crystal & symmetry & theory & result \\
\hline
RuTaZr & No. 107 & PET-OMat-S (machine-learned potential) & unit cell volume (6 atoms) 107.5 Å³; volume per atom 17.91 Å³ \\
RuVO$_3$ & No. 2 & SevenNet-0 (machine-learned potential) & unit cell volume 106.2 Å³; number of formula units Z 2 \\
ordered SnPtS$_{3.5}$Te$_{0.5}$ & No. 8 & MACE-MPA-0+D3(BJ) (machine-learned potential) & unit cell volume 532.7 Å³; number of atoms in the cell 24 \\
Nb2PdTe6 & C2/m & vdW-DF3-opt2 & unit cell volume (Z = 2) 479.5 Å³ \\
ordered Ta$_{0.25}$Nb$_{0.75}$S$_2$ & No. 71 & DFT-HSE06 & unit cell volume 482.0 Å³; number of atoms in the cell 24 \\
hexagonal diamond Si & P63/mmc & DFT (LDA) & unit cell volume 79.22 Å³; number of atoms in the cell 4 \\
TaBiBa$_2$O$_6$ & No. 148 & r²SCAN+rVV10 & unit cell volume (hexagonal axes, Z = 3) 468.6 Å³ \\
OsPdS$_3$ & No. 2 & r²SCAN+rVV10 & unit cell volume 1286 Å³; number of atoms in the cell 80 \\
Re$_3$S$_4$Se$_2$ & No. 156 & r²SCAN+D3(BJ) & unit cell volume (Z = 1) 176.0 Å³ \\
GaIn$_3$As$_4$ & No. 38 & DFT-PBEsol & unit cell volume 428.6 Å³; number of formula units Z 2; volume per atom 26.79 Å³ \\
Pb$_3$O$_2$(SO$_4$) (dibasic lead sulfate) & No. 11 & r²SCAN+rVV10 & unit cell volume (Z = 2) 320.6 Å³ \\
Li$_6$RbSbO$_6$ & No. 166 & DFT-r2SCAN & unit cell volume (hexagonal axes, 42 atoms) 427.1 Å³ \\
monazite lanthanum orthophosphate & - & optB88-vdW & unit cell volume 310.1 Å³; number of formula units Z 4 \\
CdHgAsBr & No. 51 & r²SCAN+D4 & unit cell volume (Z = 4) 494.9 Å³ \\
V$_2$HfSrO$_8$ & No. 12 & DFT-r2SCAN & unit cell volume 367.7 Å³; number of atoms in the cell 24; volume per atom 15.32 Å³ \\
Ag2Hg2SiSe3S2 & P1 & DFT (LDA) & unit cell volume (Z = 1) 234.4 Å³ \\
NaTa6Ga2C5 & P3m1 & DFT-r2SCAN & unit cell volume (14 atoms) 189.8 Å³ \\
TiRb$_2$Cl$_4$Br$_2$ & No. 44 & DFT-PBEsol & unit cell volume 514.6 Å³; number of formula units Z 2 \\
InGaN2 & R-3m & SevenNet-0 (machine-learned potential) & unit cell volume (hexagonal axes) 138.7 Å³; number of formula units Z 3 \\
TbGaF4 & Cm & DFT-r2SCAN & unit cell volume (Z = 2) 202.1 Å³ \\
SrCO3 & P21/m & DFT-PBEsol & unit cell volume 131.5 Å³; number of atoms in the cell 10; volume per atom 13.15 Å³ \\
SnIrScLi & No. 216 & DFT-r2SCAN & unit cell volume 268.5 Å³; number of formula units Z 4 \\
CrMnLiF$_6$ & No. 149 & DFT-r2SCAN & unit cell volume 99.63 Å³; number of atoms in the cell 9; volume per atom 11.07 Å³ \\
Sn$_3$HfSe$_8$ & No. 65 & DFT-PBEsol & unit cell volume 604.8 Å³; number of formula units Z 2 \\